Simulation summary

| Compound | Space group | Functional | Thermal pressure at 300 K (a) [MPa/K] | Thermal pressure at 300 K (b) [MPa/K] | Thermal pressure at 300 K (c) [MPa/K] |
|---|---|---|---|---|---|
| CuTi₅Sb₂ | I4/mcm, no. 140 | DFT (r2SCAN) | 4.3 | 4.3 | 3.9 |